Calculated properties

K3AgO2 (Ibam)
functional: rMGGAC
theoretical smallest direct gap: 2.313 eV

Ba6SnGeO2 (Fm-3m)
functional: AM05
shear modulus (Hill average): 26.67 GPa
Young's modulus (Hill average): 65.32 GPa
highest zone-centre vibration of the computed cell: 292.9 cm⁻¹
Poisson's ratio (Hill average): 0.224
longitudinal speed of sound in a polycrystal: 3.658 km/s
transverse speed of sound in a polycrystal: 2.181 km/s

ScZnGaAl (Pmmm)
functional: SevenNet-l3i5 (machine-learned potential)
energy of formation: -0.48 eV/atom

GaSnO2Cl (P2_1/m)
functional: r²SCAN+rVV10
electrons per atom (filled shells, Ga 4s): 0.6
band centre from the valence band top (filled shells, Ga 4s): -6.92 eV
electrons per atom (filled shells, Ga 4p): 0.8
band centre from the valence band top (filled shells, Ga 4p): -4.29 eV
electrons per atom (filled shells, Sn 5s): 1.6
band centre from the valence band top (filled shells, Sn 5s): -3.90 eV

BaP3 (P2_1/c), at T = 300 K
functional: r²SCAN+rVV10
frequency below which heat is carried (50%): 40 cm-1
frequency below which heat is carried (90%): 95 cm-1

TiFeCo2Ir2Al2 (P-4m2)
functional: r²SCAN+SOC
magnetic anisotropy constant: -2.68 MJ/m³
magnetic anisotropy energy: -0.58 meV per magnetic atom
spin magnetisation: 0.67 T

perovskite YTiO3 (Pnma), Si replacing O (4-fold site), on 1 of 24 sublattice sites
functional: r²SCAN+D3(BJ)
remark: doubtful: it includes the strain energy of another functional's geometry
substitution energy: 9.03 eV

ZnGaPS (R3m)
functional: optB86b-vdW
density: 4.07 g/cm³

Dy5Si3C (P6_3/mcm)
functional: DFT-r2SCAN
nearest neighbours (Dy–C): 2.47 Å
nearest neighbours (Dy–Si): 3.00 Å

α-aluminum(III) oxide (R-3c), complex of Ge replacing Al and Hf replacing Al
functional: DFT-r2SCAN
remark: some electrons of Ge_Al–Hf_Al(-4) may be the host's own; Ge_Al–Hf_Al(-4) may not be converged; the host may rearrange around Ge_Al–Hf_Al(-4)
transition level above valence band (-2/-4): 7.32 eV

Cs2AgFe3F12 (P-1)
functional: r²SCAN+U
energy of formation: -2.62 eV/atom

Bi2FeHfO6 (P2_1/c)
functional: r²SCAN+U shifted to the HSE06 gap
onset of direct absorption at 1 per μm: 3.37 eV
theoretical onset above band gap: 0.41 eV
onset of direct absorption at 10 per μm: 4.12 eV
direct absorption at 589 nm: 0.00 per μm
efficiency of an ideal solar cell 0.5 μm thick by direct absorption: 2.6 %